Calculated properties

DFT-r2SCAN run on Hf2BiP in R3m finished: unit cell volume (hexagonal axes) = 255.5 Å³, number of formula units Z = 3
BLYP run on ScTiCo4Al2 in P4/mmm finished: unit cell volume (Z = 1) = 106.0 Å³
vdW-DF-C09 run on Ag2CdZrS4 in I-42m finished: unit cell volume = 380.8 Å³, number of formula units Z = 2
DFT-HSE06 run on MgHfIrIn in F-43m finished: unit cell volume (16 atoms) = 280.4 Å³, volume per atom = 17.52 Å³
DFT-PBEsol run on C14 ScMn2 in P63/mmc finished: unit cell volume (Z = 4) = 160.0 Å³
DFT-r2SCAN run on Ti4NbN5 in P63/mmc finished: unit cell volume (20 atoms) = 194.2 Å³
DFT-HSE06 run on Bi3AsSe3 in R3m finished: unit cell volume (hexagonal axes, Z = 3) = 603.3 Å³
vdW-DF3-opt2 run on ZrGeTe4 in Cmc21 finished: unit cell volume (24 atoms) = 703.9 Å³
DFT-PBEsol run on Y4PdZn2Al in R-3m finished: unit cell volume (hexagonal axes, Z = 3) = 522.0 Å³
DFT-PBE run on TiW2SiB4 in Pmmm finished: unit cell volume (8 atoms) = 79.60 Å³, volume per atom = 9.950 Å³
DFT-PBEsol run on Pd5Ge2Si3 in P4/mmm finished: unit cell volume = 146.2 Å³, number of formula units Z = 1
r²SCAN+rVV10 run on C24H18CuN2O8 in P-1 finished: unit cell volume = 541.1 Å³, number of atoms in the cell = 53, volume per atom = 10.21 Å³
r²SCAN+SOC run on Pt7Li in Fm-3m finished: unit cell volume = 473.6 Å³, number of atoms in the cell = 32
MACE-MPA-0+D3(BJ) (machine-learned potential) run on Cs2Rb2TeSe in Aem2 finished: unit cell volume = 2359 Å³, number of atoms in the cell = 48
DFT-PBEsol run on gamma-TiAl finished: unit cell volume (Z = 1) = 31.50 Å³, volume per atom = 15.75 Å³
r²SCAN+rVV10 run on Ir2VO7 in P2/c finished: unit cell volume = 412.4 Å³, number of atoms in the cell = 40, volume per atom = 10.31 Å³
DFT-r2SCAN run on Bi14Mo5O36 in C2 finished: unit cell volume = 1669 Å³, number of atoms in the cell = 110, volume per atom = 15.17 Å³
r²SCAN+D3(BJ) run on Zr2VS2Se4 in P3m1 finished: unit cell volume (Z = 1) = 205.8 Å³, volume per atom = 22.87 Å³
SCAN run on AgIBr6 in Fm-3m finished: unit cell volume = 1271 Å³, number of atoms in the cell = 32
r²SCAN+SOC run on RbTlTe2 in P63/mmc finished: unit cell volume (8 atoms) = 303.5 Å³, volume per atom = 37.94 Å³
r²SCAN+rVV10 run on B2 VRu in Pm-3m finished: unit cell volume (2 atoms) = 26.56 Å³
WC run on WHfC2 in P-6m2 finished: unit cell volume (Z = 1) = 52.19 Å³
DFT-PBEsol run on TiRuGa in Imma finished: unit cell volume (Z = 4) = 178.2 Å³
AM05 run on Pd2CuAl in Fmmm finished: unit cell volume (16 atoms) = 213.7 Å³
DFT-r2SCAN run on Zn3ScInSe6 in R3 finished: unit cell volume (hexagonal axes, Z = 3) = 850.8 Å³, volume per atom = 25.78 Å³
PET-OMAD-S (machine-learned potential) run on Pb2SnSe3 in P-3m1 finished: unit cell volume = 166.5 Å³, number of atoms in the cell = 6
DFT-r2SCAN run on Ir2PdZn3 in Cmmm finished: unit cell volume (Z = 2) = 163.3 Å³
DFT-r2SCAN run on Na3RhF6 in P21/c finished: unit cell volume = 249.8 Å³, number of formula units Z = 2, volume per atom = 12.49 Å³
PET-OMat-S (machine-learned potential) run on Ta3NbN2 in P3m1 finished: unit cell volume = 81.76 Å³, number of formula units Z = 1
DFT-r2SCAN run on NiSi in P4/nmm finished: unit cell volume = 45.44 Å³, number of formula units Z = 2
DFT-PBEsol run on Hf2MoSi2 in P4/mbm finished: unit cell volume (10 atoms) = 163.2 Å³, volume per atom = 16.32 Å³
DFT-r2SCAN run on TlLa2NbMo2O12 in P-1 finished: unit cell volume = 1097 Å³, number of atoms in the cell = 72